Calculated properties

Crystal  Space group  System  Theory  Site-averaged isomer shift δ_IS (rel. to Ir metal) [mm/s]
V2Ir5Pt  Amm2, #38  193Ir Mössbauer effect  r2SCAN meta-GGA  0.58
TiFeIr6  P4/mmm, #123  193Ir Mössbauer effect  r2SCAN meta-GGA  0.56